Computed values

MnOF (#92) was studied in r2SCAN + SOC, where its spin-only magnetisation equals 1.44 T.

CuBa2TeO6 (#139) was studied in r2SCAN, where its stiffness coefficient c11 equals 276 GPa, its stiffness coefficient c12 equals 72.1 GPa, its stiffness coefficient c13 equals 79.3 GPa, its stiffness coefficient c33 equals 128 GPa, its stiffness coefficient c44 equals 68.5 GPa and its stiffness coefficient c66 equals 55.3 GPa.

Within r2SCAN, Co7Si (#225) is found to have a net magnetization of 1.4 μ_B/atom.

HfFeAl (Imma) was studied in r2SCAN, where its Vzz(Al) equals 1.30 ×10²¹ V/m², its asymmetry parameter η of the Al EFG tensor equals 0.80, its abs(CQ) for Al equals 4.62 MHz and its max. NQR freq. (Al) equals 1.26 MHz.